Calculated properties

crystal, space group, system, functional, ΔE for Li(s) release [eV per Li atom], mass fraction released as Li in the first step [%]
LiTiSiO4, "Pnma, no. 62", species: Li, HSE, 1.59, 1.7